DFT results

When La₃AuSiS₇ (space group P6₃) is calculated with DFT-r2SCAN (remark: signs depend on the cell's orientation), the e14 is 0.09 C m⁻², the e15 is 0.23 C m⁻², the e31 is 0.39 C m⁻² and the e33 is -0.36 C m⁻².
We ran r2SCAN+rVV10 and r2SCAN on Cu2WSe4 (space group P-42m) (remark: signs depend on the cell's orientation) and found that its e14 is 0.04 C m⁻² and its e36 is 0.12 C m⁻².
We ran DFT-r2SCAN on Ba₃ZnTiWO₉ (space group P6₃mc) (remark: signs depend on the cell's orientation) and found that its e15 is -0.28 C m⁻², its e31 is -0.28 C m⁻² and its e33 is 0.02 C m⁻².
When Zn₅TeSe₄ (space group I4̄m2) is calculated with DFT-r2SCAN (remark: signs depend on the cell's orientation), the e15 is 0.03 C m⁻² and the e31 is 0.04 C m⁻².